Ti2S (space group Pnnm) by r2SCAN → density ρ 4.84 g cm⁻³, energy above the lowest-energy combination of other phases -46 meV atom⁻¹, E_coh 5.32 eV/atom, density of states at the Fermi energy 0.62 per eV per atom; vs expt.: density = 4.8 g/cm³
calcite (CaCO₃) by r2SCAN+rVV10 → density ρ 2.75 g cm⁻³, energy above the lowest-energy combination of other phases 9 meV atom⁻¹, E_coh 6.17 eV/atom; vs expt.: density = 2.71 g/cm³ (calcite, 298 K), cohesive energy = 2849.3 kJ/mol (298 K, standard enthalpy of atomisation)